Calculated properties

Formula; Space group; Functional; Remark; Result
MnFePt6; Fm-3m; DFT-PBEsol; not the ground state; "cell volume V 462.2 Å³; number of atoms in the cell 32; volume per atom 14.44 Å³"
fluorite-type IrO₂; -; MACE-MPA-0 (machine-learned potential); -; "cell volume V (12 atoms) 120.1 Å³; volume per atom 10.01 Å³"